1. MgCd2FeSn2O8 (P2221): DFT-HSE06 cell volume (28 atoms) 358.4 Å³, volume per atom 12.80 Å³
2. SnCd4Se5 (I-4): r2SCAN+SOC cell volume 610.4 Å³, number of formula units Z 2
3. CsInSe2 (I4/mcm): DFT (LDA) cell volume (Z = 4) 484.7 Å³
4. BeCd2Se3 (P3m1): PET-OMat-S (machine-learned potential) cell volume 306.1 Å³, number of atoms in the cell 12
5. VP2O7 (P21): DFT-PBE cell volume (20 atoms) 262.3 Å³
6. Sr8Mo6O21 (P1): DFT-r2SCAN cell volume (35 atoms) 464.4 Å³, volume per atom 13.27 Å³
7. ordered W0.6Mo0.4C (Cm): DFT-PBEsol cell volume (20 atoms) 205.3 Å³, volume per atom 10.26 Å³
8. Ru2Pt (P-3m1): CHGNet 0.3.0 (machine-learned potential) cell volume 43.78 Å³, number of atoms in the cell 3
9. MnFeAu4Pd3 (Cm): r2SCAN+rVV10 cell volume 280.2 Å³, number of formula units Z 2, volume per atom 15.57 Å³
10. Cs5K3BaTi2O9 (P-1): DFT-r2SCAN cell volume 916.4 Å³, number of atoms in the cell 40, volume per atom 22.91 Å³
11. Au6GeSO8 (I41/amd): DFT-PBEsol cell volume (Z = 4) 879.3 Å³, volume per atom 13.74 Å³
12. C10H10Cl2Cr2N2O6 (P21/c): r2SCAN+rVV10 cell volume (Z = 2) 716.2 Å³
13. Sn2GeC (P-4m2): PET-OMAD-S (machine-learned potential) cell volume (4 atoms) 86.51 Å³, volume per atom 21.63 Å³
14. Ba3V2S8 (R-3m): r2SCAN+rVV10 cell volume (hexagonal axes) 1006 Å³, number of atoms in the cell 39
15. Ca4MgAl10C10 (C2/m): r2SCANh cell volume (50 atoms) 632.0 Å³
16. AuHfTiO5 (P21/c): r2SCAN+U cell volume (32 atoms) 398.1 Å³
17. CoIrAl6 (Cm): PET-OMat-S (machine-learned potential) cell volume 242.2 Å³, number of formula units Z 2
18. Rb3Nb2AsSe11 (Cc): PBE+D3 cell volume 1935 Å³, number of formula units Z 4
19. LaCuZn2Al (Imm2): DFT-r2SCAN cell volume (10 atoms) 190.5 Å³, volume per atom 19.05 Å³
20. KMgNiO6I (P312): DFT-r2SCAN cell volume 150.3 Å³, number of atoms in the cell 10, volume per atom 15.03 Å³
21. SnSi5N8 (I-4): DFT (LDA) cell volume 287.4 Å³, number of atoms in the cell 28
22. CoVO3 (R-3): DFT-r2SCAN cell volume (hexagonal axes, 30 atoms) 293.8 Å³, volume per atom 9.794 Å³
23. CsAs4O6F (P6/mmm): vdW-DF3-opt2 cell volume 226.3 Å³, number of formula units Z 1
24. Y5SnSi2 (I4/mcm): DFT-r2SCAN cell volume 829.4 Å³, number of atoms in the cell 32, volume per atom 25.92 Å³
25. La3Ni2Ir7 (R-3m): DFT-r2SCAN cell volume (hexagonal axes) 636.5 Å³, number of formula units Z 3
26. Na2PtO6 (R-3): DFT-PBE cell volume (hexagonal axes, Z = 3) 320.0 Å³
27. TiPdAu (I4mm): DFT-r2SCAN cell volume (6 atoms) 96.02 Å³
28. CsSn2I5 (C2/m): r2SCAN+rVV10 cell volume (16 atoms) 719.7 Å³
29. tetragonal germanium oxide: SevenNet-l3i5 (machine-learned potential) cell volume (Z = 2) 58.38 Å³
30. K4Ba8SbAs3O4 (Pmm2): r2SCAN+rVV10 cell volume 581.0 Å³, number of atoms in the cell 20
31. rock salt yttrium(III) phosphide: DFT-r2SCAN cell volume 183.5 Å³, number of atoms in the cell 8
32. ScZrRuIr (F-43m): mBEEF cell volume (16 atoms) 269.0 Å³